First-principles data

According to GGA-PBEsol, cubic MnCrLa₂S₆ (space group #225) has a unit cell volume (40 atoms) of 766.5 Å³.